Computed values

PET-OMat-S (machine-learned potential) run on Ge4As7N (R3) finished: volume of the unit cell (hexagonal axes) = 732.2 Å³, number of formula units Z = 3, volume per atom = 20.34 Å³
SevenNet-0 (machine-learned potential) run on YPb2BiO6 (C2/m) finished: cell volume (Z = 2) = 315.5 Å³, volume per atom = 15.77 Å³
DFT-r2SCAN run on Zr2NbVSi2 (P-4m2, no. 115) finished: volume of the conventional unit cell = 103.4 Å³, number of formula units Z = 1
r²SCAN+rVV10 run on CaAl2Si2-type BaCd2As2 (P-3m1) finished: unit cell volume = 136.1 Å³, number of formula units Z = 1, volume per atom = 27.21 Å³
vdW-DF-cx run on Zr3V2Zn (P4/mmm, no. 123) (remark: not the ground state; doubtful) finished: conventional cell volume = 106.2 Å³, number of atoms in the cell = 6
r²SCAN+D3(BJ) run on CaCdI4 (C2/m, no. 12) finished: unit-cell volume (Z = 2) = 460.4 Å³
r²SCAN+SOC run on Sc3CuZn3Si2 (P-62m, no. 189) finished: unit cell volume = 145.3 Å³, number of formula units Z = 1
DFT-PBEsol run on Ca3ZnO4 (Pm-3m) finished: volume of the unit cell (8 atoms) = 101.7 Å³